[the study of doping limits (r2SCAN+rVV10, against HSE06's band edges)] MgZrN2 in I41/amd, tetragonal: n-type dopability limit below the conduction-band minimum (CBM) = -0.57 eV, VBM-referenced Fermi energy at the hole-doping limit = 1.18 eV
[the study of doping limits (r2SCAN, against HSE06's band edges)] ZnBeTe2 in P-4m2, tetragonal: n-type dopability limit below the conduction-band minimum (CBM) = 0.81 eV, VBM-referenced Fermi energy at the hole-doping limit = -0.75 eV
[the study of doping limits (r2SCAN, against HSE06's band edges)] Ca2CdP2 in Cmc21: n-type dopability limit below the conduction-band minimum (CBM) = 0.36 eV, VBM-referenced Fermi energy at the hole-doping limit = 0.22 eV
[the study of doping limits (r2SCAN, against HSE06's band edges)] YAlSe3 in P21/c, monoclinic: n-type dopability limit below the conduction-band minimum (CBM) = 0.19 eV